compound	symmetry	method	result	expt.
InLaSr₂Te₄	P2/m	HSE06	electronic permittivity 7.46; refractive index 2.73; birefringence 0.208; reflectance below the gap 0.215; electronic polarisability 47.6 Å³ per formula unit	-
chalcopyrite AlCuTe₂	-	HSE06	electronic permittivity 7.80; refractive index 2.79; birefringence 0.002; reflectance below the gap 0.224; electronic polarisability 17.9 Å³ per formula unit	refractive index 3.3 (chalcopyrite)
MnTiO3	Pnma	HSE06	electronic permittivity 5.77; refractive index 2.40; birefringence 0.047; reflectance below the gap 0.170; electronic polarisability 7.58 Å³ per formula unit	MnTiO3 (pyrophanite): refractive index 2.48 (at 589 nm, anisotropic crystal); MnTiO3 (pyrophanite, R-3): size of the birefringence 0.27 (at 589 nm)
orthorhombic perovskite ZrSrO₃	Pnma	HSE06	electronic permittivity 4.01; refractive index 2.00; birefringence 0.008; reflectance below the gap 0.112; electronic polarisability 8.31 Å³ per formula unit	-
CrMn₃O₆	R3̄	HSE06	electronic permittivity 6.08; refractive index 2.47; birefringence 0.054; reflectance below the gap 0.179; electronic polarisability 15.4 Å³ per formula unit	-
Th(HSO4)2(SO4)	P-1	HSE06	electronic permittivity 2.59; refractive index 1.61; birefringence 0.056; reflectance below the gap 0.054; electronic polarisability 18.8 Å³ per formula unit	-
Li₂Cs₂GeO₄	P1̄	r2SCAN	electronic permittivity 2.97; ionic permittivity 6.21; refractive index 1.72; birefringence 0.026; reflectance below the gap 0.071; electronic polarisability 14.3 Å³ per formula unit	-
K₂Co(CO₃)₂·4H₂O	P2₁/c	r2SCAN+U+rVV10 and HSE06	electronic permittivity 2.34; ionic permittivity 3.27; refractive index 1.53; birefringence 0.069; reflectance below the gap 0.044; electronic polarisability 16.8 Å³ per formula unit	-